DFT results

Crystal  Space group  Functional  Result
Ba2LaNbO6  C2/m  r2SCAN+D3(BJ)  unit cell volume (Z = 2) 320.8 Å³
CdPbAsSb  Cc  rVV10  unit cell volume (Z = 4) 561.3 Å³
half-Heusler LiMgSb  -  r2SCAN+rVV10  unit cell volume 289.1 Å³; number of atoms in the cell 12
Li2In5  P4/mbm  r2SCAN meta-GGA  unit cell volume 319.8 Å³; number of atoms in the cell 14; volume per atom 22.84 Å³
Zr2Br3ClI4  P1  HSE06+D3  unit cell volume 388.1 Å³; number of formula units Z 1; volume per atom 38.81 Å³
Nb2SSe2Te  P3m1  rev-vdW-DF2  unit cell volume 134.8 Å³; number of formula units Z 1
alumotantite (AlTaO4)  -  SevenNet-0 (machine-learned potential)  unit cell volume (24 atoms) 246.8 Å³
MgSnSbBi  R3m  PET-OMat-S (machine-learned potential)  unit cell volume (hexagonal axes, 12 atoms) 448.3 Å³